First-principles data

Calculations on Pb$_{2}$Li$_{2}$KCl$_{8}$ in #2 with r²SCAN yield a formation energy per atom of -1.52 eV per atom. Calculations on VSrF$_{6}$ in #166 (biaxially strained by -1% in the (11$\bar{2}$0) plane) with GGA-PBEsol yield a computed bandgap of 0.00 eV. With r²SCAN with HSE06 band edges, we obtain for O on F's site in LiSeF5 in Cc (site 4a at 0.33 0.48 0.3) an acceptor level (−/0) above E$_{v}$ of 3.42 eV and an acceptor level (−/0) below E$_{c}$ of 3.74 eV. Calculations on V on Sn's site in MgIn2SnAs4 in I-42m (in the growth that favours it most) with r²SCAN+rVV10 with HSE06 band edges yield a formation energy E$_{f}$ of the defect with charge +1 for a Fermi level at the top of the valence band of 1.51 eV, a formation energy E$_{f}$ of the defect with charge 0 for a Fermi level at the top of the valence band of 1.68 eV, a formation energy E$_{f}$ of the defect with charge -1 for a Fermi level at the top of the valence band of 2.21 eV and a formation energy E$_{f}$ of the defect with charge -2 for a Fermi level at the top of the valence band of 4.04 eV. With SevenNet-l3i5 (machine-learned potential), we obtain for PbGa2S2Se2 in Cccm a volume of 25.9 Å3/atom. With r²SCAN, we obtain for Zr2CN in R-3m an optical dielectric constant (real part, 633 nm) of -1.5 and an imaginary part of the relative permittivity at 633 nm of 3.4. Calculations on In$_{3}$AgP$_{2}$Te$_{2}$ in #115 with r²SCAN+rVV10 yield a vibrational free energy at 50 K of 27 meV/atom, a vibrational free energy at 100 K of 20 meV/atom, a vibrational free energy at 200 K of -5 meV/atom, a vibrational free energy at 298 K of -41 meV/atom, a vibrational free energy at 600 K of -195 meV/atom and a vibrational free energy at 1000 K of -458 meV/atom. With r²SCAN+rVV10, we obtain for amorphous Si74Y26 oxynitride with 58% N (remark: a learned potential made the glass) a glass-limit thermal conductivity at 300 K from Cahill's formula of 1.3 W m-1 K-1, a high-temperature minimum thermal conductivity (Cahill model) of 1.6 W m-1 K-1, a longitudinal wave velocity of 7.15 km s⁻¹ and a S-wave velocity of 4.03 km s⁻¹. With r²SCAN+rVV10, we obtain for ZnCaSrSbP in #36 a second-order elastic constant C$_{44}$ of 25.8 GPa, a second-order elastic constant C$_{55}$ of 30.2 GPa and a second-order elastic constant C$_{66}$ of 30.7 GPa. With r²SCAN+D3(BJ), we obtain for a sheet of BiTeSe$_{4}$ in #10 (thickness 1 layer) an energy of cleavage of 0.38 J/m². Calculations on C$_{26}$H$_{22}$N$_{4}$O$_{6}$ in #2 with r²SCAN+rVV10 yield a rigidity modulus of 5.9 GPa, a Young's modulus (Y) of 16.0 GPa, a Poisson coefficient of 0.35, a crystal density of 1.54 g/cc, a modulus of hydrostatic compression of 16.4 GPa and a Ranganathan–Ostoja-Starzewski anisotropy index of 3.3. Calculations on CoNb$_{3}$P$_{6}$O$_{24}$ in #1 with r²SCAN+U yield an average Co Bader charge of 1.97 e, an average Nb Bader charge of 3.04 e, an average P Bader charge of 3.91 e and an average O Bader charge of -1.44 e. With r²SCAN+rVV10, we obtain for Cd(CH$_{4}$N$_{2}$S)$_{2}$(SCN)$_{2}$·2H$_{2}$O in #2 an electric field gradient V$_{zz}$ at Cd of 5.97 ×10²¹ V/m², a Cd quadrupolar asymmetry parameter η$_{Q}$ of 0.98, an electric field gradient V$_{zz}$ at O of -13.6 ×10²¹ V/m², an O quadrupolar asymmetry parameter η$_{Q}$ of 0.85, a magnitude of C$_{Q}$(O) of 8.39 MHz and an O NQR frequency ν$_{NQR}$ (highest line) of 2.28 MHz. With GGA-PBEsol, we obtain for Cd$_{3}$S$_{2}$Se in #71 a computed energy gap between occupied and unoccupied states of 0.000 eV. Calculations on Sc$_{5}$GeBi$_{2}$ in #62 with r²SCAN yield a magnetization of 0.11 T and a spin polarization at the Fermi level of 0.0 %. Calculations on a sheet of 1T-TiSSe in #156 (2-layer stack) with r²SCAN+D3(BJ) yield an energy of cleavage of 0.43 J/m². Calculations on P4$_{2}$/mnm TiO$_{2}$(110) covered by Fm$\bar{3}$m Li$_{3}$Sb(110) with r²SCAN+rVV10 yield a work of separation (WoS) of 1.60 J/m², a shortest distance across the interface of 1.85 Å and an interfacial dipole energy of -0.580 eV. Calculations on P$\bar{4}$m2 AlInP$_{2}$(100) [zincblende (110)] covered by F$\bar{4}$3m CdS(110), fit 3 with r²SCAN+rVV10 yield an interfacial separation energy per unit area of 0.84 J/m², a minimum film–substrate interatomic distance of 2.13 Å and a dipole at the interface of -0.19 eV. As measured, SnS2 (CdI2 type (C6), P-3m1) has a smallest direct gap of 2.88 eV (direct transition, optical absorption). Calculations on SnS2 in R-3m with r²SCAN+D3(BJ) yield a computed min. direct gap of 2.008 eV. With PBEsol+SOC, we obtain for Bi3Se4 in R-3m a phonon energy at which the cumulative resistivity at 77 K reaches 50% of its total of 11 meV. Calculations on IrIn6Ge2 in P-62m with r²SCAN yield a formation energy per atom of -0.03 eV per atom. Calculations on GaCu$_{4}$La$_{2}$Ge$_{3}$ in #115 with r²SCAN yield a L* of 75, a CIE 1976 a* coordinate of 1, a CIE 1976 b* coordinate of 2 and a C* value in CIELAB color space of 2. Calculations on a calcium antisite on the bismuth site in Ca$_{2}$BiO$_{6}$As in #36 with r²SCAN with HSE06 band edges yield an emission bandwidth at 300 K for electron capture by a center of charge 0 of 0.72 eV. With r²SCAN, we obtain for Sn$_{13}$Fe$_{2}$ in #2 a Fe-site μ$_{spin}$ magnitude (incl. SOC) of 1.88 μ_B.